Simulation summary

When triclinic Ni13Rh2 in P-1 is calculated with DFT-r2SCAN, the total magnetic moment per formula unit is 11.69 μB.
When La9B3C6I5 in Pmmn is calculated with DFT-r2SCAN, the total magnetic moment per formula unit is 0.00 μB.
When SmSbO4 in P21/c is calculated with DFT-r2SCAN (remark: 4f moments left out), the total magnetic moment per formula unit is 0.00 μB.
When Sr4In6O13 in Iba2 is calculated with DFT-HSE06, the total magnetic moment per formula unit is 0.00 μB.
We ran DFT-r2SCAN on monoclinic KNaSi2O5 in P2_1 and found that its total magnetic moment per formula unit is 0.00 μB.
When orthorhombic Si3P3H in Pnma is calculated with DFT-r2SCAN, the total magnetic moment per formula unit is 0.00 μB.
We ran DFT-r2SCAN on monoclinic copper molybdate in P2_1/c and found that its total magnetic moment per formula unit is 0.00 μB.
When HgFeRh4Al2 in P4/mmm is calculated with N12 (remark: another spin order may be lower), the total magnetic moment per formula unit is 4.34 μB.
We ran DFT-r2SCAN on cubic AgSe2 in Pa-3 and found that its total magnetic moment per formula unit is 0.00 μB.
When Sr2La2O5 in C2/c is calculated with DFT-r2SCAN, the total magnetic moment per formula unit is 0.00 μB.
When tetragonal Cs4KCr3Cl12 in I4/mmm is calculated with r2SCAN+U+rVV10, the total magnetic moment per formula unit is 11.0 μB.
When Ca2YS3 in P-3m1 is calculated with DFT-r2SCAN, the total magnetic moment per formula unit is 0.00 μB.
When MoMnTe4 in P-3m1 is calculated with rev-vdW-DF2 (remark: another spin order may be lower), the total magnetic moment per formula unit is 2.62 μB.
We ran r2SCAN+U on triclinic BaV2(P2O7)2 in P-1 (remark: the magnetic order is undecided) and found that its total magnetic moment per formula unit is 4.00 μB.
When orthorhombic PrIrPt in Imma is calculated with DFT (LDA) (remark: another spin order may be lower), the total magnetic moment per formula unit is 1.98 μB.
We ran DFT-r2SCAN on MgIr2O4 in Fd-3m and found that its total magnetic moment per formula unit is 0.00 μB.
When orthorhombic LiMgCoNiGe2 in Pmm2 is calculated with DFT-r2SCAN, the total magnetic moment per formula unit is 0.00 μB.
We ran r2SCAN+rVV10 on orthorhombic Ta2NiTeSe4 in Cmcm and found that its total magnetic moment per formula unit is 0.00 μB.
We ran DFT-r2SCAN on cubic ScCuGe in F-43m and found that its total magnetic moment per formula unit is 0.00 μB.
We ran DFT (LDA) on tetragonal RuMn in P4/mmm and found that its total magnetic moment per formula unit is 0.00 μB.
We ran DFT-PBEsol on orthorhombic MnFePtNi5 in Amm2 (remark: another spin order may be lower) and found that its total magnetic moment per formula unit is 9.61 μB.
When hexagonal dibarium ferrite in P6_3/mmc is calculated with r2SCAN+U, the total magnetic moment per formula unit is 0.00 μB.
We ran r2SCAN+rVV10 on monoclinic Sn4SiS6 in Cc and found that its total magnetic moment per formula unit is 0.00 μB.
When monoclinic Ba3Sn3N4 in P2_1 is calculated with DFT-r2SCAN, the total magnetic moment per formula unit is 0.00 μB.
When calcite-type iron carbonate is calculated with optB88-vdW (remark: not the ground state), the total magnetic moment per formula unit is 0.00 μB.
When Ca2LuS3 in P-3m1 is calculated with DFT-r2SCAN, the total magnetic moment per formula unit is 0.00 μB.
When monoclinic Cs3In2As3 in C2/m is calculated with r2SCAN+rVV10, the total magnetic moment per formula unit is 0.00 μB.
We ran DFT-r2SCAN on monoclinic AuTaO4 in P2_1/c and found that its total magnetic moment per formula unit is 0.00 μB.
When cubic TiMnCo4 in F-43m is calculated with DFT (LDA), the total magnetic moment per formula unit is 7.81 μB.
We ran vdW-DF-cx on LiTl3O2 in C2/m and found that its total magnetic moment per formula unit is 0.00 μB.
When BiAsO4 in I41/a is calculated with DFT-PBEsol, the total magnetic moment per formula unit is 0.00 μB.
We ran DFT-r2SCAN on ScRu2P2 in I4/mmm and found that its total magnetic moment per formula unit is 0.00 μB.